DFT results

r2SCAN+rVV10 run on Ag4TeCl2 (Cc) finished: nearest neighbours (Ag–Cl) = 2.54 Å, nearest neighbours (Ag–Te) = 2.72 Å